| Crystal | Symmetry | experiment | Method | Result |
|---|---|---|---|---|
| Na2CdSnS4 | I-4 | - | r²SCAN+rVV10 and r²SCAN | elastic modulus c11 61.3 GPa; elastic modulus c12 29.2 GPa; elastic modulus c13 29.8 GPa; elastic modulus c33 23.2 GPa; elastic modulus c44 15.4 GPa; elastic modulus c66 2.2 GPa |
| CaCr₂B₆ | Immm, orthorhombic | - | DFT (r2SCAN) | elastic modulus c44 187 GPa; elastic modulus c55 197 GPa; elastic modulus c66 193 GPa |
| CoAuS₂ | P2/c, monoclinic | - | DFT (r2SCAN) | elastic modulus c46 0.3 GPa |
| Cr₂Mn₂₁C₆ | P1, triclinic | - | DFT (r2SCAN) | elastic modulus c24 -3.1 GPa; elastic modulus c25 3.8 GPa; elastic modulus c26 -4.4 GPa; elastic modulus c34 0.2 GPa; elastic modulus c35 2.3 GPa; elastic modulus c36 -1.1 GPa |
| SrPdGaSi2 | I-4m2 | - | DFT (r2SCAN) | elastic modulus c11 143 GPa; elastic modulus c12 57.3 GPa; elastic modulus c13 60.6 GPa; elastic modulus c33 174 GPa; elastic modulus c66 35.7 GPa |
| ScRhCu2 | P4/mmm | - | DFT (r2SCAN) | elastic modulus c11 216 GPa; elastic modulus c12 124 GPa; elastic modulus c13 116 GPa; elastic modulus c33 212 GPa; elastic modulus c44 92.0 GPa; elastic modulus c66 52.0 GPa |
| K₂Se₅ | P2₁2₁2₁, orthorhombic | - | r²SCAN+rVV10 | elastic modulus c11 29.5 GPa; elastic modulus c12 12.3 GPa; elastic modulus c13 9.4 GPa; elastic modulus c22 34.5 GPa; elastic modulus c23 13.3 GPa; elastic modulus c33 27.5 GPa |
| BaAg₂GeF₈ | P2/m, monoclinic | - | DFT (r2SCAN) | elastic modulus c46 -2.4 GPa |
| BaAlSi | P-6m2, hexagonal | - | DFT (r2SCAN) | elastic modulus c11 122 GPa; elastic modulus c12 31.6 GPa; elastic modulus c13 22.2 GPa; elastic modulus c33 82.6 GPa; elastic modulus c44 38.0 GPa |
| Y₃Ga₇Al₂ | Cmmm, orthorhombic | - | DFT (r2SCAN) | elastic modulus c44 44.8 GPa; elastic modulus c55 55.0 GPa; elastic modulus c66 46.3 GPa |
| ZrGeTe₃Se | Cmc2₁, orthorhombic | - | r²SCAN+rVV10 | elastic modulus c44 12.4 GPa; elastic modulus c55 20.4 GPa; elastic modulus c66 13.6 GPa |
| CaRhP | P213 | - | DFT (r2SCAN) | elastic modulus c11 112 GPa; elastic modulus c12 95.7 GPa; elastic modulus c44 39.7 GPa |
| ZrTi2NiPd3As4 | Pm | - | DFT (r2SCAN) | elastic modulus c11 182 GPa; elastic modulus c12 106 GPa; elastic modulus c13 94.5 GPa; elastic modulus c22 208 GPa; elastic modulus c23 115 GPa; elastic modulus c33 246 GPa |
| CsSbO₂ | C2/c, monoclinic | - | DFT (r2SCAN) | elastic modulus c11 37.9 GPa; elastic modulus c12 15.9 GPa; elastic modulus c13 27.5 GPa; elastic modulus c22 20.5 GPa; elastic modulus c23 19.9 GPa; elastic modulus c33 79.5 GPa |
| TaRuRhPt | Pmmm, orthorhombic | - | DFT (r2SCAN) | elastic modulus c11 454 GPa; elastic modulus c12 234 GPa; elastic modulus c13 206 GPa; elastic modulus c22 470 GPa; elastic modulus c23 194 GPa; elastic modulus c33 490 GPa |
| pyrite FeS2 | Pa-3 | C11 = 381.8 GPa (cubic, single crystal), C12 = 31 GPa (pyrite, single crystal, 298 K), C44 = 105.4 GPa (pyrite, single crystal, approximate, bending and torsion) | DFT (r2SCAN) | elastic modulus c11 407 GPa; elastic modulus c12 29.8 GPa; elastic modulus c44 121 GPa |